First-principles data

- Ca1 O6 Sc2 Ti1 (R3), Mn_Sc defect, Wyckoff position 3a (0, 0, 0.22): r2SCAN with HSE06 band edges (remark: further charges may be stable) zero phonon line (hole capture at charge 0) 2.95 eV, relaxation energy (hole capture at charge 0) 1.28 eV, mean phonon energy (hole capture at charge 0) 57 meV, lower bound on the Huang Rhys factor (hole capture at charge 0) 22.4, classical barrier to nonradiative capture (hole capture at charge 0) 0.54 eV, emission peak if radiative (hole capture at charge 0) 1.67 eV
- LiAsF6 (R-3), Ge on As's site: r2SCAN with HSE06 band edges (remark: further charges may be stable) zero phonon line (electron capture at charge 0) 4.43 eV, relaxation energy (electron capture at charge 0) 2.28 eV, mean phonon energy (electron capture at charge 0) 42 meV, lower bound on the Huang Rhys factor (electron capture at charge 0) 54.3, classical barrier to nonradiative capture (electron capture at charge 0) 0.51 eV, emission peak if radiative (electron capture at charge 0) 2.15 eV
- α-quartz SiO2, Al_Si defect: HSE06 (remark: further charges may be stable) zero phonon line (electron capture at charge 0) 6.45 eV, relaxation energy (electron capture at charge 0) 1.31 eV, mean phonon energy (electron capture at charge 0) 93 meV, lower bound on the Huang Rhys factor (electron capture at charge 0) 14.2, classical barrier to nonradiative capture (electron capture at charge 0) 5.01 eV, emission peak if radiative (electron capture at charge 0) 5.13 eV
- LiAsSe2 (Cc), Ge on As's site: r2SCAN with HSE06 band edges zero phonon line (electron capture at charge 0) 0.88 eV, relaxation energy (electron capture at charge 0) 0.24 eV, mean phonon energy (electron capture at charge 0) 23 meV, emission peak if radiative (electron capture at charge 0) 0.65 eV